Compound	Symmetry	Functional	Bulk modulus [GPa]
CuInMo2O8	C2/c	DFT-r2SCAN	134